First-principles data

Crystal & Space group & Theory & Remark & Result \\
\hline
monoclinic LaCCl & C2/m & r2SCAN & - & net magnetic moment per formula unit 0.00 μB \\
CdAu4Ge2S7 & Cc & r2SCAN & - & net moment 0.00 μB/formula unit \\
monoclinic FePdSb$_{6}$ & C2/m & r2SCAN & - & net moment per formula unit 0.00 μB \\
rhombohedral Zn$_{16}$Hf$_{15}$WO$_{48}$ & R3 & HSE06 & the magnetic order is undecided & magnetic moment per formula unit 2.00 μB \\
tetragonal ZrMn$_{4}$P$_{2}$ & P4$_{2}$/mnm & r2SCAN & - & net magnetic moment 0.00 μB/formula unit \\
HoCoB5O10 & P21/c & r²SCAN+U & 4f moments left out; the magnetic order is undecided & magnetic moment 3.00 μB per formula unit \\
rhombohedral Ta$_{2}$Fe$_{3}$AlSb & R3m & r2SCAN & - & net magnetic moment 0.00 μB/formula unit \\
tetragonal TiMoC$_{2}$ & I4$_{1}$/amd & r2SCAN & - & total magnetic moment per formula unit 0.00 μB \\